Simulation summary

- VRhPt₆ in P4/mmm, #123: r2SCAN net magnetic moment μ 0.00 μB/atom